SrCo$_{2}$Si [R$\bar{3}$m] was studied in DFT (r2SCAN), where its unscreened free-electron (Drude) plasma energy equals 4.04 eV, its smallest principal Drude plasma energy ħω_p equals 0.23 eV, its lowest plasmon frequency equals 13.13 eV, its plasmonic quality factor −ε$_{1}$/ε$_{2}$ at 633 nm equals 0.22, its solar energy absorption of an opaque layer equals 49 % and its light transmittance τ$_{v}$ of a 10 nm layer equals 32 %. Within DFT (r2SCAN), Ta$_{4}$AlC$_{3}$ MAX phase is found to have an unscreened free-electron (Drude) plasma energy of 3.59 eV, a smallest principal Drude plasma energy ħω_p of 2.22 eV, a lowest plasmon frequency of 22.94 eV, a plasmonic quality factor −ε$_{1}$/ε$_{2}$ at 633 nm of 0.11, a solar energy absorption of an opaque layer of 44 % and a light transmittance τ$_{v}$ of a 10 nm layer of 29 %. YCu$_{2}$Ge [Cmcm] was studied in DFT (r2SCAN), where its unscreened free-electron (Drude) plasma energy equals 4.17 eV, its smallest principal Drude plasma energy ħω_p equals 3.38 eV, its lowest plasmon frequency equals 15.12 eV, its solar energy absorption of an opaque layer equals 47 %, its light transmittance τ$_{v}$ of a 10 nm layer equals 23 % and its spectral extent of optical hyperbolicity equals 0.00 eV. Within DFT (r2SCAN), RhPd2Sb6 [P-31m] is found to have an unscreened free-electron (Drude) plasma energy of 3.78 eV, a smallest principal Drude plasma energy ħω_p of 3.61 eV, a lowest plasmon frequency of 16.02 eV, a plasmonic quality factor −ε$_{1}$/ε$_{2}$ at 633 nm of 0.03, a solar energy absorption of an opaque layer of 38 % and a light transmittance τ$_{v}$ of a 10 nm layer of 14 %. Sc2Rh5In [Pbam] was studied in DFT (r2SCAN), where its unscreened free-electron (Drude) plasma energy equals 3.10 eV, its smallest principal Drude plasma energy ħω_p equals 2.89 eV, its lowest plasmon frequency equals 10.57 eV, its solar energy absorption of an opaque layer equals 40 %, its light transmittance τ$_{v}$ of a 10 nm layer equals 19 % and its spectral extent of optical hyperbolicity equals 0.00 eV. Within DFT (r2SCAN), RuIn$_{2}$ [P4/mmm] is found to have an unscreened free-electron (Drude) plasma energy of 5.83 eV, a smallest principal Drude plasma energy ħω_p of 5.03 eV, a lowest plasmon frequency of 12.47 eV, a solar energy absorption of an opaque layer of 48 %, a light transmittance τ$_{v}$ of a 10 nm layer of 55 % and a spectral extent of optical hyperbolicity of 0.00 eV. YZn2 [Imma] was studied in DFT (r2SCAN), where its unscreened free-electron (Drude) plasma energy equals 4.12 eV, its smallest principal Drude plasma energy ħω_p equals 3.79 eV, its lowest plasmon frequency equals 13.16 eV, its plasmonic quality factor −ε$_{1}$/ε$_{2}$ at 633 nm equals 0.50, its solar energy absorption of an opaque layer equals 39 % and its light transmittance τ$_{v}$ of a 10 nm layer equals 40 %. PdPt$_{5}$ [P4/mmm] was studied in DFT (r2SCAN), where its unscreened free-electron (Drude) plasma energy equals 7.68 eV, its smallest principal Drude plasma energy ħω_p equals 7.45 eV, its plasmonic quality factor −ε$_{1}$/ε$_{2}$ at 633 nm equals 1.1, its solar energy absorption of an opaque layer equals 19 %, its light transmittance τ$_{v}$ of a 10 nm layer equals 18 % and its spectral extent of optical hyperbolicity equals 0.00 eV.